formula; space group; theory; result
BaPbScTaO6; R3m; DFT (r2SCAN); "cell volume V (hexagonal axes) 414.9 Å³; number of atoms in the cell 30"
LaPd; Cmcm; DFT (r2SCAN); conventional cell volume (Z = 4) 205.0 Å³
Na4UO5; I4/m; DFT (r2SCAN); "cell volume V 259.6 Å³; number of formula units Z 2; volume per atom 12.98 Å³"
BeS; P63mc; rev-vdW-DF2; unit cell volume (8 atoms) 114.9 Å³
NiAl2; Fm-3m; DFT (r2SCAN); unit-cell volume (Z = 4) 179.3 Å³
Hf3SiNb2N6; P-3m1; MACE-MPA-0 (machine-learned potential); "cell volume (12 atoms) 132.4 Å³; volume per atom 11.03 Å³"
FeCoPd2; Pmmm; EAM (force field); cell volume V (4 atoms) 52.98 Å³
ZnCdSi2O6; Cm; DFT-PBEsol; "cell volume 192.0 Å³; number of formula units Z 2"
rock-salt ZnO; Fm-3m; SevenNet-l3i5+D3(BJ) (machine-learned potential); "volume of the conventional unit cell 79.67 Å³; number of atoms in the cell 8"
BaSr2CaMg4Co4Cd8; I4/mmm; DFT-PBEsol; "conventional cell volume 950.6 Å³; number of formula units Z 2"
ZrNbW4Cr2N4; I4mm; DFT (r2SCAN); unit cell volume (24 atoms) 282.4 Å³
ordered MgTe0.8S0.2; I-4; r2SCAN+rVV10; "unit cell volume (20 atoms) 616.4 Å³; volume per atom 30.82 Å³"
U2TiO6; P2/c; DFT (r2SCAN); "unit-cell volume 227.3 Å³; number of formula units Z 2"
Y4AsP2Se; P2/m; hybrid DFT (HSE06); cell volume (8 atoms) 186.8 Å³
Cd3PCl3; Pm; DFT-PBEsol; "unit cell volume 211.5 Å³; number of formula units Z 1"
WV2C; Cmcm; DFT (r2SCAN); "volume of the conventional unit cell (Z = 4) 180.9 Å³; volume per atom 11.31 Å³"
YCd2SbO6; R3; DFT-PBEsol; "volume of the conventional unit cell (hexagonal axes) 392.8 Å³; number of atoms in the cell 30"
Cr2Mn3Al; P4/mmm; PET-OMat-S (machine-learned potential); "volume of the unit cell 68.75 Å³; number of atoms in the cell 6"
NaCuH3; P-1; DFT (r2SCAN); unit cell volume (10 atoms) 133.0 Å³
SrAu2AgAl2; C2/m; hybrid DFT (HSE06); conventional cell volume (12 atoms) 256.9 Å³
Sc2FeAl4Sn2; I4/mmm; DFT-PBEsol; "unit cell volume (18 atoms) 333.5 Å³; volume per atom 18.53 Å³"
EuIrGe3; I4mm; PET-OMat-S (machine-learned potential); "cell volume V 202.6 Å³; number of formula units Z 2; volume per atom 20.26 Å³"
CdSnO2; P4/nmm; rev-vdW-DF2; unit cell volume (8 atoms) 131.6 Å³
Sr2CaIn2As4; C2/m; PET-MAD-S 1.6 (machine-learned potential); "volume of the unit cell 490.2 Å³; number of atoms in the cell 18"
MgPt2Ag; I4/mmm; DFT (r2SCAN); unit cell volume (Z = 2) 126.9 Å³
Sr6AlGa3As8; P1; hybrid DFT (HSE06); "unit cell volume (18 atoms) 487.7 Å³; volume per atom 27.10 Å³"
YSc4Ni5; P4/mmm; MACE-MPA-0 (machine-learned potential); conventional cell volume (Z = 1) 166.8 Å³
Au3In; Pm-3m; hybrid DFT (HSE06); "volume of the unit cell 73.72 Å³; number of atoms in the cell 4; volume per atom 18.43 Å³"
BeO2; Pa-3; TM; "unit cell volume 78.37 Å³; number of atoms in the cell 12"
LuOF; P4/nmm; DFT (r2SCAN); volume of the unit cell (Z = 2) 65.82 Å³
zincblende GaAs; -; DFT-PBE; "unit cell volume 189.9 Å³; number of atoms in the cell 8; volume per atom 23.74 Å³"
Zr3Se4Te2; C2/m; r2SCAN+D3(BJ); unit cell volume (18 atoms) 497.3 Å³